Computed values

We ran PBEsol+U on hexagonal PbAuPr [P6_3mc] and found that its magnetic moment is 0.7 μB per atom.

We ran r²SCAN on hexagonal ScBC [P6_3/mmc] and found that its magnetic moment is 0.0 μB per atom.

When orthorhombic VMnLiO4 [Cmcm] is calculated with r2SCAN+U, the magnetic moment is 0.0 μB per atom.

When Ti4V9Al11 [Cmmm] is calculated with r²SCAN, the magnetic moment is 0.0 μB per atom.

We ran r²SCAN on monoclinic TiHf2N4 [C2/m] and found that its magnetic moment is 0.0 μB per atom.

When monoclinic Ni3Fe7 [C2/m] (under uniaxial strain of +2% in the [001] direction) is calculated with HISS (remark: doubtful: the cells may be in different spin or electronic states, so their differences needn't come from the stated change), the magnetic moment is 2.3 μB per atom. In experiments on unstrained Fe0.7Ni0.3 (alloy), the saturation moment per atom is 2.272 μB (2 K, mean moment, mainly bcc with minor fcc before annealing).

When RbNp2SbS8 [Cm] is calculated with r2SCAN+rVV10, the magnetic moment is 0.5 μB per atom.

When orthorhombic CaRaF4 [Cmc2_1] is calculated with r2SCAN+rVV10, the magnetic moment is 0.0 μB per atom.